Calculated properties

formula, symmetry, theory, result
In3Al3Sb2As4, P3m1, MS0, unit cell volume 335.3 Å³; number of atoms in the cell 12
NiSe6I2, P-1, rVV10, unit cell volume 255.6 Å³; number of formula units Z 1
NiAs-type BaO, P63/mmc, MACE-MPA-0 (machine-learned potential), cell volume V 86.53 Å³; number of formula units Z 2
HgCd5S4Te2, R3, HSE, unit cell volume (hexagonal axes) 1029 Å³; number of atoms in the cell 36
body-centered cubic potassium, -, GGA-PBE, unit cell volume (2 atoms) 128.6 Å³
In4Se3 (tetraindium triselenide), Pnnm, r²SCAN, unit-cell volume 801.1 Å³; number of formula units Z 4
RbPd2H2, I4/mmm, r²SCAN, volume of the conventional unit cell 170.2 Å³; number of formula units Z 2
ScInN2, P4/nmm, MS-PBEl, conventional cell volume (8 atoms) 97.91 Å³
K4Cr3F12, P4/mmm, r2SCAN+U, unit cell volume 271.9 Å³; number of formula units Z 1
Ni5Si, Cmmm, r²SCAN, unit-cell volume 125.4 Å³; number of atoms in the cell 12; volume per atom 10.45 Å³
Sr2AgTl, P21/m, r²SCAN, cell volume (Z = 2) 273.3 Å³
Be6HgH12, R-3, r²SCAN, unit cell volume (hexagonal axes) 562.0 Å³; number of atoms in the cell 57
Co3Ni, P2/m, GGA-PBEsol, unit cell volume 82.75 Å³; number of formula units Z 2
δ-titanium nitride, -, SevenNet-0 (machine-learned potential), cell volume V 76.94 Å³; number of formula units Z 4
AlIn3Se8, Cm, rVV10, unit cell volume 629.6 Å³; number of atoms in the cell 24; volume per atom 26.23 Å³
NaBiSSe, R3m, PET-MAD-S 1.6 (machine-learned potential), "unit cell volume (hexagonal axes, 12 atoms) 305.8 Å³; volume per atom 25.48 Å³"